MnHg2MgTe4 (space group P-4m2, no. 115) / r2SCAN meta-GGA (remark: another spin order may be lower) / total spin moment per formula unit: 5.00 μB